| Crystal | Space group | Case | Functional | Electronic heat capacity coefficient γ [mJ/(mol K²)] |
|---|---|---|---|---|
| HfTiC2 | Pmmn | - | PBEsol+DMFT | 1.392 |
| Cu3CdZn2Te6 | P3m1 | - | PBEsol+DMFT | 14.60 |
| Co2C | Pnnm | - | PBEsol+DMFT | 9.651 |
| VCr4Al intermetallic | - | thin (101)-oriented layer, approximately 8 Å thick | PBEsol+DMFT | 22.680 |